Calculated properties

* Bi3O4Cl (space group P4/mmm, no. 123): r2SCAN cell volume (Z = 1) 140.1 Å³
* tetragonal potassium superoxide: r2SCAN unit cell volume (Z = 2) 100.8 Å³
* SrCaPt2Al (space group Imm2): PET-MAD-S 1.6 (machine-learned potential) unit cell volume 226.3 Å³, number of formula units Z 2
* LaTiTaO6 (space group Pna2_1, no. 33): PET-OMAD-S+D3(BJ) (machine-learned potential) unit cell volume (Z = 4) 448.3 Å³
* CuAl4P3S2 (space group I-4m2, no. 119): r²SCAN+rVV10 volume of the conventional unit cell 390.4 Å³, number of atoms in the cell 20, volume per atom 19.52 Å³
* Ag3HgGaTe4 (space group P-43m, no. 215): r²SCAN+rVV10 volume of the conventional unit cell 264.2 Å³, number of formula units Z 1
* Ba4Pb2Mg11F34 (space group P-1, no. 2): r2SCAN cell volume V (51 atoms) 662.0 Å³
* LiTlCdS2 (space group R3m, no. 160): r2SCAN cell volume (hexagonal axes) 347.4 Å³, number of atoms in the cell 15
* Rb2LaInO4 (space group P2/m, no. 10): PBEsol volume of the conventional unit cell 138.7 Å³, number of atoms in the cell 8
* MoClF2 (space group P42/mnm): r²SCAN+U cell volume V (Z = 4) 270.1 Å³, volume per atom 16.88 Å³
* Mg2ScNbO6 (space group Fm-3m): r2SCAN conventional cell volume 500.2 Å³, number of atoms in the cell 40, volume per atom 12.50 Å³
* HfTaSi2C4 (space group P3m1, no. 156): PBEsol cell volume (8 atoms) 100.5 Å³
* Mo3S3SeTe2 (space group Cm, no. 8): r²SCAN+D3(BJ) volume of the conventional unit cell (18 atoms) 376.2 Å³
* V2MoO8 (space group Cmm2, no. 35): SCAN unit-cell volume (Z = 2) 283.1 Å³
* ZrNbMo (space group I4mm, no. 107): MACE-MPA-0 (machine-learned potential) cell volume V (Z = 2) 113.2 Å³
* VW2N3 (space group R32, no. 155): PET-MAD-S 1.6 (machine-learned potential) volume of the unit cell (hexagonal axes) 173.9 Å³, number of atoms in the cell 18
* TiTa3S6 (space group P6_3/mcm, no. 193): rev-vdW-DF2 unit cell volume 353.8 Å³, number of atoms in the cell 20
* InAl2P2As (space group I-4m2, no. 119): SevenNet-l3i5 (machine-learned potential) cell volume (12 atoms) 283.7 Å³
* PbTa2SiC2Ge2 (space group P2, no. 3): PET-MAD-S 1.6 (machine-learned potential) volume of the unit cell (8 atoms) 152.1 Å³
* TaTi2Nb12 (space group I4/m, no. 87): r2SCAN cell volume V 536.4 Å³, number of formula units Z 2
* LuRu3B2 (space group P6/mmm, no. 191): r2SCAN conventional cell volume 77.04 Å³, number of formula units Z 1
* CaTlSbBr5Cl (space group P1): PBEsol unit cell volume 316.5 Å³, number of formula units Z 1
* δ′-NbN (space group P63/mmc): PBEsol unit cell volume 41.75 Å³, number of formula units Z 2
* Pd9In2Sn (space group P-3m1): r2SCAN unit cell volume (12 atoms) 191.9 Å³, volume per atom 15.99 Å³